DFT results

Calculations on Ca2LuRuO6 (Pna21) with r2SCAN meta-GGA yield a total spin moment per formula unit of 0.00 μB. Calculations on K2W2O7 (P21/c) with r2SCAN meta-GGA yield a total magnetic moment of 0.00 μB per formula unit. With r2SCAN meta-GGA, we obtain for YbHBr (P4/nmm) a magnetic moment of 0.00 μB/formula unit. With r²SCAN+rVV10, we obtain for NbICl3 (Imm2) a total magnetization of 0.00 μB per formula unit. With PBE+U, we obtain for SrBi2Mn2O8 (R-3) a total magnetic moment per formula unit of 0.00 μB. Calculations on Ba4WMn3O12 (Im-3m) with PBE+U (remark: another spin order may be lower) yield a net moment per formula unit of 11.0 μB. Calculations on ScBi3Fe2O9 (C2/m) with r2SCAN meta-GGA (remark: another spin order may be lower) yield a net magnetic moment of 7.77 μB per formula unit. Calculations on CaAu2ZrO4 (P2/c) with r2SCAN meta-GGA yield a magnetic moment of 0.00 μB per formula unit. Calculations on Ti2TaB6 (P6/mmm) with r2SCAN meta-GGA yield a magnetic moment of 0.00 μB per formula unit. Calculations on V2Cr2Al5 (Immm) with LDA+SOC (remark: another spin order may be lower) yield a total magnetization of 1.45 μB per formula unit. With r2SCAN meta-GGA, we obtain for CoGa4N5 (P3m1) (remark: the magnetic order is undecided) a magnetic moment of 0.00 μB/formula unit. Calculations on LiFeGeO4 (R3) with HSE06 hybrid DFT (remark: the magnetic order is undecided) yield a net moment of 0.00 μB/formula unit. Calculations on HfCo2Bi (Pmma) with r²SCAN+rVV10 (remark: the magnetic order is undecided) yield a net magnetic moment of 2.3 μB/formula unit. With DFT-LDA, we obtain for PbRuO3 (Pm-3m) (remark: another spin order may be lower) a total spin moment of 0.95 μB per formula unit. With r²SCAN+D3, we obtain for Li2EuGeS4 (I-42m) (remark: in its own antiferromagnetic order) a magnetic moment of 0.00 μB per formula unit. With r2SCAN meta-GGA, we obtain for La3Rh9P2 (P-3m1) a magnetic moment of 1.05 μB per formula unit.